Simulation summary

Cl6CoNb (space group Fdd2, No. 43) was studied in DFT-PBE, where its volume of the unit cell (64 atoms) equals 1773 Å³.